{"formula": "C7H10FN3O3S", "sg": "No. 2", "xc": "r2SCAN + spin-orbit coupling", "valence-band spin splitting [meV]": 0.00, "linear spin-splitting coefficient for holes [eV Å]": 0.00, "conduction-band spin splitting Δc [meV]": 0.00, "spin-splitting parameter α of the conduction band [eV Å]": 0.00}
{"formula": "Rb2Ca2USe6 (rubidium calcium uranium selenide)", "sg": "No. 12", "xc": "r2SCAN + spin-orbit coupling", "valence-band spin splitting [meV]": 0.00, "linear spin-splitting coefficient for holes [eV Å]": 0.00, "conduction-band spin splitting Δc [meV]": 0.00, "spin-splitting parameter α of the conduction band [eV Å]": 0.00}
{"formula": "PdTeI2", "sg": "No. 2", "xc": "r2SCAN + spin-orbit coupling", "valence-band spin splitting [meV]": 0.00, "linear spin-splitting coefficient for holes [eV Å]": 0.00, "conduction-band spin splitting Δc [meV]": 0.00, "spin-splitting parameter α of the conduction band [eV Å]": 0.00}
{"formula": "orthorhombic CsClO4", "xc": "r2SCAN + spin-orbit coupling", "valence-band spin splitting [meV]": 0.00, "linear spin-splitting coefficient for holes [eV Å]": 0.00, "conduction-band spin splitting Δc [meV]": 0.00, "spin-splitting parameter α of the conduction band [eV Å]": 0.00}
{"formula": "ordered Cs0.5Rb0.5AsS2", "sg": "No. 5", "xc": "r2SCAN + spin-orbit coupling", "valence-band spin splitting [meV]": 5, "conduction-band spin splitting Δc [meV]": 5}
{"formula": "perovskite SrHfS3", "xc": "r2SCAN + spin-orbit coupling", "valence-band spin splitting [meV]": 0.00, "linear spin-splitting coefficient for holes [eV Å]": 0.00, "conduction-band spin splitting Δc [meV]": 0.00, "spin-splitting parameter α of the conduction band [eV Å]": 0.00}
{"formula": "SnP2Se6", "sg": "No. 146", "xc": "r2SCAN + spin-orbit coupling", "valence-band spin splitting [meV]": 32, "conduction-band spin splitting Δc [meV]": 0.00, "spin-splitting parameter α of the conduction band [eV Å]": 0.20}
{"formula": "Sr6AsP2Cl3", "sg": "C2/m", "xc": "r2SCAN + spin-orbit coupling", "valence-band spin splitting [meV]": 0.00, "linear spin-splitting coefficient for holes [eV Å]": 0.00, "conduction-band spin splitting Δc [meV]": 0.00, "spin-splitting parameter α of the conduction band [eV Å]": 0.00}
{"formula": "Ca2PtH4 (calcium platinum hydride)", "sg": "No. 59", "xc": "r2SCAN + spin-orbit coupling", "valence-band spin splitting [meV]": 0.00, "linear spin-splitting coefficient for holes [eV Å]": 0.00, "conduction-band spin splitting Δc [meV]": 0.00, "spin-splitting parameter α of the conduction band [eV Å]": 0.00}
{"formula": "MgPdPt2O6 (magnesium palladium platinum oxide)", "sg": "No. 65", "xc": "r2SCAN + spin-orbit coupling", "valence-band spin splitting [meV]": 0.00, "linear spin-splitting coefficient for holes [eV Å]": 0.00, "conduction-band spin splitting Δc [meV]": 0.00, "spin-splitting parameter α of the conduction band [eV Å]": 0.00}
{"formula": "Cs3TlO3 (cesium thallium oxide)", "sg": "No. 12", "xc": "r2SCAN + spin-orbit coupling", "valence-band spin splitting [meV]": 0.00, "linear spin-splitting coefficient for holes [eV Å]": 0.00, "conduction-band spin splitting Δc [meV]": 0.00, "spin-splitting parameter α of the conduction band [eV Å]": 0.00}
{"formula": "RbYSe2", "sg": "P63/mmc", "xc": "r2SCAN + spin-orbit coupling", "valence-band spin splitting [meV]": 0.00, "linear spin-splitting coefficient for holes [eV Å]": 0.00, "conduction-band spin splitting Δc [meV]": 0.00, "spin-splitting parameter α of the conduction band [eV Å]": 0.00}